First-principles data

Formula & Space group & Method & Remark & Magnetic moment [μB per formula unit] \\
\hline
monoclinic Ag$_5$Ni$_2$Sb$_2$O$_{10}$ & C2/m, no. 12 & DFT-r2SCAN & - & 0.00 \\
tetragonal calcium niobium oxynitride & I4cm, no. 108 & DFT-r2SCAN & - & 0.00 \\
BaIr2In9 & P6/mmm & r2SCAN+rVV10 & - & 0.00 \\
Fe3Al2Si3O12 & Ia-3d & r2SCAN0 & - & 4.0 \\
orthorhombic Mn$_5$Fe$_{13}$Ga$_7$Ge$_3$ & Pmm2, no. 25 & DFT-r2SCAN & - & 48.14 \\
Pd2HfSe2S4 & P-3m1 & r2SCAN+rVV10 & - & 0.00 \\
rhombohedral Pt$_3$S$_4$ & R$\bar{3}$m, no. 166 & optB86b-vdW & - & 0.00 \\
triclinic Hg3Mg8ReS12 & #1 & DFT-r2SCAN & - & 0.00 \\
cubic Ca$_6$MnO$_8$ & Fm$\bar{3}$m, no. 225 & DFT-r2SCAN & - & 0.00 \\
monoclinic Sr$_2$YSbO$_6$ & P2$_1$/c, no. 14 & DFT-r2SCAN & - & 0.00 \\
tetragonal Nd$_2$MgNi$_2$ & P4/mbm, no. 127 & DFT-r2SCAN & 4f moments left out & 0.00 \\
triclinic ThWO$_5$ & P$\bar{1}$, no. 2 & r2SCANh & - & 0.00 \\
rhombohedral NaInSn & R$\bar{3}$, no. 148 & DFT-r2SCAN & - & 0.00 \\
rhombohedral CuCoF$_3$ & R$\bar{3}$c, no. 167 & DFT-r2SCAN & other calculations of this phase find no net moment & 3.0 \\
Ba2GdNbO6 & I4/m & DFT-PBE & - & 7.0 \\
rhombohedral PdTiS$_2$ & R$\bar{3}$m, no. 166 & DFT-r2SCAN & - & 0.00 \\